We ran r²SCAN+U shifted to the HSE06 gap on MnP4O12 (C2/c) and found that its computed absorption onset relative to the band gap is 0.15 eV, its absorption threshold for vertical transitions at α = 10 μm⁻¹ is 3.78 eV, its 589 nm absorption coefficient due to k-conserving transitions is 0.87 per μm and its ideal solar cell efficiency η (thickness L = 0.5 μm, direct absorption) is 14.3 %.

We ran r²SCAN with HSE06 band edges on an aluminum interstitial (Al_i) in ordered Ga0.5Al0.5P (I-42d) and found that its charge-state transition level (+/0) referenced to the VBM is 2.24 eV and its charge-state transition level (+/0) under the CBM is 0.05 eV.

We ran r²SCAN on ordered MgSe0.5S0.5 (R-3m) (remark: no self-trapped carrier was found) and found that its STH binding energy is 0.00 eV.

We ran r²SCAN+rVV10 with HSE06 band edges on interstitial Te in MgCdTe2 (P-4m2) and found that its number of unpaired spins in charge state +2 is 0.00, its number of unpaired spins in charge state +1 is 1 and its number of unpaired spins in charge state 0 is 0.00.